Calculated properties

compound & symmetry & system & method & remark & interaction energy of the pair (negative for attraction) [eV] \\
\hline
YIn₇P₈ & P4/mmm & dopants far apart & r2SCAN meta-GGA & doubtful & -0.013 \\